* CsSbSe2 (space group P21/c): r2SCAN+rVV10 conduction-band effective mass at 2° from the c axis 0.21 m0, electron effective mass me* along the b direction 0.61 m0, electron mass in a direction 2° away from the perpendicular to the b–c plane 4.6 m0
* monoclinic C2H6Te2 (space group C2/c): r2SCAN+rVV10 electron mass in a direction 10° away from the perpendicular to the b–c plane 0.16 m0, conduction-band effective mass at 10° from the c axis 3.1 m0, electron effective mass me* along the b direction 13 m0
* BaZnWF7 (space group P21/c): r2SCAN+U electron effective mass at 8° from the normal to the ab plane 0.58 m0, electron mass transverse to that direction 0.53 m0
* tetragonal Tl2PbI2Br2 (space group I4/mmm): r2SCAN+rVV10 effective mass of electrons in the (001) plane 0.21 m0
* tetragonal Sr8Bi4H2O (space group I4/mmm): r2SCAN+rVV10 effective mass of electrons in the (001) plane 0.62 m0, effective electron mass in the c direction 1.1 m0
* monoclinic C6H8N2O4S (space group P21/m): r2SCAN+rVV10 me* along a 1.9 m0, electron effective mass me* along the b direction 4.3 m0
* C6H10N8O12Sr (space group C2/c): r2SCAN+rVV10 conduction-band effective mass at 2° from the a axis 6.4 m0, electron effective mass me* along the b direction 20 m0
* trigonal Y6MgSi2S14 (space group P3): r²SCAN effective mass of electrons in the (001) plane 1.1 m0, effective electron mass in the c direction 0.67 m0
* BaZn(TeO3)Cl2 (space group Pnma): r²SCAN effective electron mass in the c direction 2.6 m0, electron effective mass me* along the b direction 3.4 m0, me* along a 5.1 m0
* monoclinic PtGa2Br8 (space group C2/m): r2SCAN+rVV10 electron effective mass me* along the b direction 2.1 m0, effective electron mass at 9° to the [101] direction 14 m0
* trigonal LiYZnP2 (space group P3m1): r²SCAN effective mass of electrons in the (001) plane 0.38 m0, effective electron mass in the c direction 1.2 m0
* monoclinic YCo3O6 (space group C2/m): r2SCAN+U conduction-band effective mass at 10° from the a axis 1.1 m0, electron effective mass me* along the b direction 1.3 m0, electron effective mass at 10° from the normal to the ab plane 1.8 m0
* orthorhombic C6H4N2O5 (space group P212121): r2SCAN+rVV10 me* along a 2.4 m0, effective electron mass in the c direction 15 m0, electron effective mass me* along the b direction 15 m0
* Rb3PrNd2S6 (space group C2/m): r2SCAN+rVV10 me* along a 0.51 m0, electron effective mass me* along the b direction 0.51 m0, effective mass of electrons along the ab-plane normal 0.71 m0
* orthorhombic NaF2 (space group Immm): r²SCAN electron effective mass me* along the b direction 1.1 m0, me* along a 36 m0
* trigonal CsGeSbBr6 (space group P312): r2SCAN+rVV10 effective mass of electrons in the (001) plane 0.70 m0, effective electron mass in the c direction 1.7 m0
* rhombohedral lead bromochloride (space group R-3m): r2SCAN+rVV10 effective mass of electrons in the (001) plane 0.46 m0, effective electron mass in the c direction 8.7 m0
* orthorhombic In4AtBr3 (space group Cmmm): r2SCAN+rVV10 me* along a 0.28 m0, electron effective mass me* along the b direction 0.30 m0, effective electron mass in the c direction 0.33 m0
* monoclinic Na3ErY2S6 (space group C2/m): r²SCAN me* along a 0.51 m0, electron effective mass me* along the b direction 0.51 m0, effective mass of electrons along the ab-plane normal 0.73 m0
* monoclinic C8H8CoN4O2S2 (space group P21/c): r2SCAN+rVV10 me* (⊥ bc) 2.4 m0, effective electron mass in the c direction 19 m0
* tetragonal CsRb2Au3 (space group P4/mmm): r²SCAN effective mass of electrons in the (001) plane 0.23 m0, effective electron mass in the c direction 0.41 m0
* MgZrO3 (space group Pnma): r²SCAN electron effective mass me* along the b direction 1.1 m0, me* along a 1.5 m0, effective electron mass in the c direction 1.6 m0
* HfGeS3 (space group Pnma): r2SCAN+rVV10 electron effective mass me* along the b direction 0.23 m0, effective electron mass in the c direction 3.8 m0, me* along a 6.0 m0
* tetragonal Rb3Li2GaMo4O16 (space group I-42d): r²SCAN effective mass of electrons in the (001) plane 3.6 m0, effective electron mass in the c direction 2.1 m0
* tetragonal KNa3H4 (space group I4/mmm): r²SCAN effective mass of electrons in the (001) plane 0.51 m0, effective electron mass in the c direction 0.49 m0
* monoclinic RbNbSBr4 (space group C2): r2SCAN+rVV10 conduction-band effective mass at 6° from the c axis 0.74 m0, electron mass in a direction 6° away from the perpendicular to the b–c plane 3.8 m0, electron effective mass me* along the b direction 7.0 m0
* triclinic Li10Zn3Ge4O16 (space group P1): r²SCAN conduction-band effective mass at 16° from the a axis 0.45 m0, electron mass transverse to that direction 0.49 m0
* trigonal BaCa2Se3 (space group P-3m1): r2SCAN+rVV10 effective mass of electrons in the (001) plane 0.41 m0, effective electron mass in the c direction 0.44 m0
* monoclinic rubidium carbonate (space group P21/c): r²SCAN electron effective mass at 10° from the normal to the ab plane 0.53 m0, electron effective mass me* along the b direction 0.60 m0, conduction-band effective mass at 10° from the a axis 0.61 m0
* monoclinic KTl2PaS4 (space group P2/m): r2SCAN+rVV10 electron effective mass along [101] 1.4 m0, electron effective mass me* along the b direction 3.6 m0, effective electron mass at 2° to the [10−1] direction 25 m0
* rhombohedral Na4Pd3O8 (space group R-3m): r²SCAN effective mass of electrons in the (001) plane 1.5 m0, effective electron mass in the c direction 2.6 m0
* tetragonal Fr2AgCl7 (space group I4/mmm): r2SCAN+rVV10 effective mass of electrons in the (001) plane 0.39 m0